Cu5Si2 (P4/mmm) | r²SCAN | volume of the unit cell (7 atoms): 86.66 Å³
CsCl-type ZnAg | PET-MAD-S 1.6 (machine-learned potential) | volume of the unit cell (2 atoms): 31.13 Å³ | volume per atom: 15.57 Å³